Computed values

| crystal | space group | case | theory | remark | result |
|---|---|---|---|---|---|
| SrMg3SiN4 | I41/a, tetragonal | H interstitial defect | HSE06 | - | (+1/-1) transition level above the valence band 2.79 eV; (+1/-1) transition level below the conduction band 0.97 eV |
| Y3Ir7Zn2 | R-3m, rhombohedral | - | r2SCAN | - | (ρλ)_max (worst transport axis) 38.7 ×10⁻¹⁶ Ω m² |
| CaRuO3 (calcium ruthenium trioxide) | Pnma, orthorhombic | (1 0 0) facet, terminated by 2 O over Ca | r2SCAN | - | outward relaxation of surface O atoms relative to the slab center -0.15 Å |
| KScCrBr6 | C2/c, monoclinic | - | r2SCAN+U+rVV10 | - | cell volume per atom 31.8 Å3/atom |
| K2Li4UO6 | P-3m1 | - | r2SCAN | - | ab-plane effective electron mass 9.2 m_0 |
| Sn–Zr–In–O glass (23.2 at.% Sn, 6.1 at.% Zr, 4.8 at.% In and 65.9 at.% O) | - | - | r2SCAN with HSE06's shift | a learned potential made the glass | computed E_g (Tauc) 2.863 eV; index of refraction (n) for 633 nm light 2.086 |
| TiVRh6 | P4/mmm | - | r2SCAN | - | C_abs/V of a small sphere in water (400–700 nm) 6.0 μm²/μm³; C_abs/V of a small sphere in water (700–1350 nm) 2.1 μm²/μm³ |
| Ba3Te2O9 | P63/mmc | at 600 K | r2SCAN | - | third-order force as a percentage of the second-order force for classical thermal displacements 20; four-phonon percentage of the total scattering rate of heat-carrying phonons 17; wave-like tunneling share of κ_L in percent 31 |
| Na2YBiTe4 | P2/m, monoclinic | - | r2SCAN-L | - | cell volume per atom 32.2 Å3/atom |
| ScZrRuZn | F-43m | - | r2SCAN | - | interband part of Im ε(ω) at a photon energy of 3 eV 11; interband part of Im ε(ω) at a photon energy of 5 eV 9.4 |
| CsPbBr3 (caesium lead bromide) | R-3c, rhombohedral | - | r2SCAN | - | relative energy vs. the Pnma polymorph 9.68 meV/atom |
| Ga2STe2 | R-3m, rhombohedral | - | r2SCAN+rVV10 | - | density 5.790 g cm⁻³; mean nearest-neighbour (NN) spacing 2.692 Å; length of lattice vector a 3.801 Å; unit cell dimension c 29.34 Å; mean distance between the gallium site and the 6 closest atoms 2.697 Å |
| Ba5Sb2OS | P4/mmm, tetragonal | - | r2SCAN+rVV10 | - | B/G 1.70; longitudinal sound velocity v_L 3.74 km/s; shear wave velocity 2.14 km/s; mean sound velocity v_m 2.38 km/s; Debye temperature 215 K; κ_L,min 0.41 W/m·K |
| Sr3Ag | P4/mmm, tetragonal | - | r2SCAN | - | computed E_gap 0.00 eV |
| PtSi2 | Cmce, orthorhombic | - | r2SCAN | - | R at λ = 450 nm 44 %; R at λ = 550 nm 43 %; R at λ = 633 nm 44 %; R at λ = 650 nm 44 % |
| TiGeSi | C2/c, monoclinic | - | r2SCAN | - | density 5.52 g cm⁻³; energy above the lowest-energy combination of other phases 96 meV/atom; cohesive energy E_c 4.85 eV per atom; D(E_F) 0.36 per eV per atom |
| ScMnNiGe2 | I-4m2, tetragonal | - | r2SCAN | - | maximum integrated spin magnetization within an atomic sphere 3.41 μB |
| A15 Ti3Pd | - | - | HISS+SOC | - | cell volume per atom 15.9 Å3/atom |
| CaAg2SnSe4 | I222, orthorhombic | - | r2SCAN + SOC | - | spin splitting of the valence band 0.00 meV; k-linear spin-splitting coefficient of the valence band 0.15 eV Å; conduction-electron spin splitting 0.00 meV |
| 9R-barium ruthenium trioxide | R-3m, rhombohedral | uniaxial [11-20] strain of -2.4% | r2SCAN | - | softest optical mode frequency at q = 0 (negative if unstable) 70.10 cm^-1 |
| La3RhC4 | C2/m, monoclinic | - | r2SCAN | - | C44 59.4 GPa; C55 34.4 GPa; C66 8.3 GPa; C15 -35.3 GPa; C25 2.4 GPa; C35 14.3 GPa |
| BaMgPtGe2 | I-4m2, tetragonal | - | SevenNet-0 (machine-learned potential) | - | cell volume per atom 22.3 Å3/atom |
| Ba3LaO4(1 0 0) surface | I4/mmm, tetragonal | 10.7 Å thick | r2SCAN | - | density of states N(E) averaged over approximately E_F ± 0.2 eV 0.398 states/eV per atom |
| Co4PtNi(11-20) surface | P6/mmm, hexagonal | 8.0 Å thick | PET-OMat-S (machine-learned potential) | - | surface energy 1.98 J/m^2 |